Computed values

1. 3C-AlN: a model fitted to full electron-phonon transport (PBEsol, on bands fitted to HSE06's) optimal orientation-averaged n-type S²σ from a model fitted to full e-ph matrix elements 54 μW/(cm K²)